DFT results

formula & symmetry & functional & mean electron mass [electron masses] \\
\hline
TiSiO4 & F-43m & WC & 3.59 \\